Computed values

## orthorhombic BaO6Cl2 [Fdd2], S at the Cl position (S_Cl), 1 in 8
PBEsol results
theoretical widest gap near the Fermi level: 3.233 eV
theoretical gap between filled and empty levels: 1.163 eV